DFT results

BEEF-vdW predicts that Y3Ru2In (P4/mmm) has a unit cell volume (6 atoms) of 134.2 Å³. PBE0 predicts that NaScTi2O6 (P312) has a cell volume V (10 atoms) of 139.3 Å³. PBEsol predicts that RuIn3 (P42/mnm) has a unit cell volume of 353.1 Å³ and a number of formula units Z of 4. LDA gives defect chalcopyrite ZnAl2Te4 a cell volume V of 403.6 Å³ and a number of atoms in the cell of 14. SevenNet-l3i5 (machine-learned potential) gives L12 Pt3Fe (remark: not the ground state) a unit cell volume (Z = 1) of 59.19 Å³. optB88-vdW gives rutile-type SiO2 a cell volume V (6 atoms) of 47.66 Å³. r2SCAN gives LuCu4Al8 (I4/mmm) a unit cell volume of 383.5 Å³ and a number of formula units Z of 2. PBEsol predicts that Pt2GeSn (Amm2) has a volume of the unit cell of 148.6 Å³ and a number of formula units Z of 2. PET-OMAD-S (machine-learned potential) gives GeSn2C3 (C2/m) a unit-cell volume of 367.8 Å³ and a number of formula units Z of 4. r²SCAN+SOC gives ordered FrCs0.5Rb0.5PtH2 (Amm2) a unit cell volume (20 atoms) of 527.0 Å³. r2SCAN gives wurtzite GaAs (P63mc) a cell volume V of 91.03 Å³, a number of formula units Z of 2 and a volume per atom of 22.76 Å³. r²SCAN+rVV10 gives NiSnIn (Imma) a volume of the conventional unit cell of 234.0 Å³, a number of atoms in the cell of 12 and a volume per atom of 19.50 Å³. r2SCAN predicts that Ga4As3Bi (P-43m) has a unit-cell volume of 199.3 Å³, a number of formula units Z of 1 and a volume per atom of 24.91 Å³. r2SCAN predicts that WPd2 (Immm) has a volume of the conventional unit cell (Z = 2) of 88.92 Å³. MACE-MPA-0 (machine-learned potential) gives SrZnSbH (P3m1) a volume of the conventional unit cell of 85.08 Å³, a number of atoms in the cell of 4 and a volume per atom of 21.27 Å³. PBEsol predicts that Sc5In4Ge (P4/mmm) has a volume of the conventional unit cell (10 atoms) of 208.9 Å³.